[MS-PBEl] V6SnGe [Pm-3]: energy of formation = -0.3 eV per atom
[r2SCAN] orthorhombic Co9Pd [Amm2]: energy of formation = 0.0 eV per atom
[PBEsol] tetragonal SrCaTe2 [P4/mmm]: energy of formation = -1.7 eV per atom
[r2SCAN] cubic Li2TlAl [F-43m]: energy of formation = -0.2 eV per atom
[r2SCAN] tetragonal Ca2MoO4 [I4/mmm]: energy of formation = -2.7 eV per atom
[r²SCAN+U] triclinic Ag6CuF12 [P-1]: energy of formation = -1.4 eV per atom
[LDA] Al4PAsSb2 [Pmm2] (remark: doubtful: it includes the strain energy of another functional's geometry): energy of formation = -0.3 eV per atom
[PBEsol] BGO (Bi4Ge3O12): energy of formation = -1.5 eV per atom